Compound, Space group, Theory, Remark, Result
ZrTiNbCu, "P4/nmm, No. 129", r2SCAN+rVV10, -, unit-cell volume (Z = 2) 138.6 Å³
LaMn2AlGaC, P4mm, DFT (r2SCAN), -, volume of the conventional unit cell (6 atoms) 97.40 Å³
ordered SiTe0.5S1.5, "C2, No. 5", DFT-PBE, -, cell volume (12 atoms) 318.1 Å³
double perovskite La2CrFeO6, R-3, DFT-PBE, not the ground state, cell volume V (hexagonal axes) 365.0 Å³; number of atoms in the cell 30; volume per atom 12.17 Å³